[r2SCAN+rVV10 with HSE06 band edges] Pm-3m ScF3(110) on F-43m GaAs(110): valence band discontinuity ΔEv (positive if higher in ScF₃) = -6.17 eV, conduction band discontinuity ΔEc (positive if higher in ScF₃) = 1.32 eV
[r2SCAN+rVV10 with HSE06 band edges] KI(100) [Fm-3m] covered by YPtSb(110) [F-43m]: valence band discontinuity ΔEv (positive if higher in YPtSb) = 3.64 eV, conduction band discontinuity ΔEc (positive if higher in YPtSb) = -0.425 eV
[r2SCAN+rVV10 with HSE06 band edges] NaInS₂(10-14) [R-3m] covered by BiOI(001) [P4/nmm]: valence band discontinuity ΔEv (positive if higher in BiOI) = -1.07 eV, conduction band discontinuity ΔEc (positive if higher in BiOI) = -1.86 eV
[r2SCAN+rVV10 with HSE06 band edges] SrTiO₃(100) [Pm-3m] covered by Ge(100) [Fd-3m]: valence band discontinuity ΔEv (positive if higher in Ge) = 3.39 eV, conduction band discontinuity ΔEc (positive if higher in Ge) = 0.72 eV
[r2SCAN+rVV10 with HSE06 band edges] TlAlF₄(001) [P4/mmm] covered by CdSe(11-20) [P6₃mc]: valence band discontinuity ΔEv (positive if higher in CdSe) = 1.43 eV, conduction band discontinuity ΔEc (positive if higher in CdSe) = -2.38 eV
[r2SCAN+rVV10 with HSE06 band edges] Ta₂O₅(100) [C2/c] covered by BaSiN₂(010) [Cmce]: valence band discontinuity ΔEv (positive if higher in BaSiN₂) = 4.21 eV, conduction band discontinuity ΔEc (positive if higher in BaSiN₂) = 3.66 eV
[r2SCAN+rVV10 with HSE06 band edges] Cmc21 Si2N2O(110) on P63/mmc InSe(0001): valence band discontinuity ΔEv (positive if higher in Si₂N₂O) = -0.81 eV, conduction band discontinuity ΔEc (positive if higher in Si₂N₂O) = 4.72 eV
[r2SCAN+rVV10 with HSE06 band edges] BP(110) [F-43m] covered by Ga₂O₃(10-11) [R-3c]: valence band discontinuity ΔEv (positive if higher in Ga₂O₃) = -3.72 eV, conduction band discontinuity ΔEc (positive if higher in Ga₂O₃) = -1.03 eV
[r2SCAN+rVV10 with HSE06 band edges] AgCoO₂(0001) [P6₃/mmc] covered by AlGa₃N₄(010) [Cm] [wurtzite (11-20)]: valence band discontinuity ΔEv (positive if higher in AlGa₃N₄) = -1.16 eV, conduction band discontinuity ΔEc (positive if higher in AlGa₃N₄) = -0.22 eV
[r2SCAN+rVV10 with HSE06 band edges] R-3m TlSbTe2(0001) on F-43m GaAs(111)B: valence band discontinuity ΔEv (positive if higher in TlSbTe₂) = -0.29 eV
[r2SCAN+rVV10 with HSE06 band edges] I-43d Bi4Ge3O12(100) on Fm-3m LiCl(100): valence band discontinuity ΔEv (positive if higher in Bi₄Ge₃O₁₂) = 0.10 eV
[r2SCAN+rVV10 with HSE06 band edges] P21/c HfO2(10-1) on Pnma SrGd2O4(001) (remark: 4f levels left out): valence band discontinuity ΔEv (positive if higher in HfO₂) = -0.00300 eV, conduction band discontinuity ΔEc (positive if higher in HfO₂) = 0.574 eV
[r2SCAN+rVV10 with HSE06 band edges] R-3m Ba3As2O8(01-12) on F-43m GaAs(110): valence band discontinuity ΔEv (positive if higher in Ba₃As₂O₈) = -3.87 eV, conduction band discontinuity ΔEc (positive if higher in Ba₃As₂O₈) = 1.10 eV
[r2SCAN+rVV10 with HSE06 band edges] Ca₂Si(100) [Pnma] covered by Na₂PtO₂(001) [Immm]: valence band discontinuity ΔEv (positive if higher in Na₂PtO₂) = -2.48 eV, conduction band discontinuity ΔEc (positive if higher in Na₂PtO₂) = 0.03 eV
[r2SCAN+rVV10 with HSE06 band edges] Ga₄GeO₈(001) [C2/m] covered by Ga₂O₃(100) [C2/m]: valence band discontinuity ΔEv (positive if higher in Ga₂O₃) = -0.18 eV, conduction band discontinuity ΔEc (positive if higher in Ga₂O₃) = -0.26 eV
[r2SCAN+rVV10 with HSE06 band edges] AgScSe₂(0001) [P-3m1] covered by CaI₂(0001) [P-3m1]: valence band discontinuity ΔEv (positive if higher in CaI₂) = -3.27 eV, conduction band discontinuity ΔEc (positive if higher in CaI₂) = -0.346 eV
[r2SCAN+rVV10 with HSE06 band edges] AgSbF₆(100) [Ia-3] covered by MgO(100) [Fm-3m]: valence band discontinuity ΔEv (positive if higher in MgO) = 2.08 eV, conduction band discontinuity ΔEc (positive if higher in MgO) = 5.44 eV
[r2SCAN+rVV10 with HSE06 band edges] Bi₂OS₂(001) [P4/nmm] covered by ZnS(10-10) [P6₃mc] [4H polytype]: valence band discontinuity ΔEv (positive if higher in ZnS) = -0.828 eV, conduction band discontinuity ΔEc (positive if higher in ZnS) = 1.67 eV
[r2SCAN+rVV10 with HSE06 band edges] LiBr(100) [Fm-3m] covered by HgCdTe₂(100) [P-4m2] [zincblende (110)]: valence band discontinuity ΔEv (positive if higher in HgCdTe₂) = 1.74 eV, conduction band discontinuity ΔEc (positive if higher in HgCdTe₂) = -3.96 eV
[HSE06 hybrid DFT] ZnSe(110) [F-43m] covered by CuBr(110) [F-43m] (remark: not checked against measurements): valence band discontinuity ΔEv (positive if higher in CuBr) = 0.48 eV, conduction band discontinuity ΔEc (positive if higher in CuBr) = 0.31 eV
[r2SCAN+rVV10 with HSE06 band edges] AlInN₂(010) [Pmc2₁] [wurtzite (10-10)] covered by InGaN₂(010) [Pmc2₁] [wurtzite (10-10)]: valence band discontinuity ΔEv (positive if higher in InGaN₂) = 0.358 eV, conduction band discontinuity ΔEc (positive if higher in InGaN₂) = -0.562 eV
[r2SCAN+rVV10 with HSE06 band edges] Ta₃N₅(001) [Cmcm] covered by GeO₂(10-10) [P3₁21], lattice match 2: valence band discontinuity ΔEv (positive if higher in GeO₂) = -2.49 eV, conduction band discontinuity ΔEc (positive if higher in GeO₂) = 0.710 eV
[r2SCAN+rVV10 with HSE06 band edges] RuSe₂(100) [Pa-3] covered by NaBr(100) [Fm-3m]: valence band discontinuity ΔEv (positive if higher in NaBr) = -1.84 eV, conduction band discontinuity ΔEc (positive if higher in NaBr) = 2.27 eV
[r2SCAN+rVV10 with HSE06 band edges] AlInN₂(010) [Pmc2₁] [wurtzite (10-10)] covered by MoS₂(0001) [P6₃/mmc]: valence band discontinuity ΔEv (positive if higher in MoS₂) = 0.14 eV, conduction band discontinuity ΔEc (positive if higher in MoS₂) = -0.93 eV